InIr₂Nb₂Sb in I4̄2d, no. 122; DFT-r2SCAN; bulk modulus B: 184 GPa
Nb9Fe2Ru in C2/m; DFT-r2SCAN; bulk modulus B: 203 GPa
WInO₄ in P1̄, no. 2; DFT-r2SCAN; bulk modulus B: 30 GPa
Al₂AuCuSe₄ in I4̄2m, no. 121; DFT-r2SCAN; bulk modulus B: 70 GPa
InLaS₂ in P6₃/mmc, no. 194; DFT-PBEsol; bulk modulus B: 43 GPa
AlSc₃Cu₂O₈ in R3̄m, no. 166; SevenNet-l3i5 (machine-learned potential); bulk modulus B: 128 GPa
InPdCa₂ in P4/mmm, no. 123; DFT-PBEsol; bulk modulus B: 48 GPa
ZnBaSbF in P4/nmm, no. 129; DFT-r2SCAN; bulk modulus B: 47 GPa
Al₄Ni₁₄Co₂₆PrLiB₁₂ in R3m, no. 160; DFT-r2SCAN; bulk modulus B: 211 GPa
CuTi₂As₄ in P4̄m2, no. 115; DFT-PBEsol; bulk modulus B: 116 GPa
W₃V₂Ta₃ in Immm, no. 71; DFT-r2SCAN; bulk modulus B: 225 GPa
Y6ScSe8 in Fm-3m; r²SCAN+rVV10; bulk modulus B: 76 GPa
K2SiAs2 in Ibam; r²SCAN+rVV10; bulk modulus B: 26 GPa
Cu₂Lu in Imma, no. 74; DFT-r2SCAN; bulk modulus B: 101 GPa
GaCrRh₂ in Fm3̄m, no. 225; DFT-r2SCAN; bulk modulus B: 207 GPa
Na4SeS in P4/mmm; DFT-PBEsol; bulk modulus B: 28 GPa
K₂SO₄ (potassium sulphate) in Pnma, no. 62; optB86b-vdW; bulk modulus B: 35 GPa
Mo5Al13 in C2/m; DFT-r2SCAN; bulk modulus B: 154 GPa
MgCuAgI4 in Ama2; PET-OMat-S (machine-learned potential); bulk modulus B: 14 GPa
MgTi2N3 in P-3m1; DFT-r2SCAN; bulk modulus B: 240 GPa
CuDyEuS₃ in Pnma, no. 62; DFT-r2SCAN; bulk modulus B: 61 GPa
KZnAs in P-6m2; r²SCAN+rVV10; bulk modulus B: 38 GPa
PbZrO₃ (PZO) in P2₁/c, no. 14; DFT-r2SCAN; bulk modulus B: 92 GPa; vs experiment: PbZrO3 (orthorhombic perovskite, Pbam): bulk modulus 154 GPa
ordered CdSe₀.₅S₀.₅ in P3m1, no. 156, (2,2) superlattice; DFT-r2SCAN; bulk modulus B: 56 GPa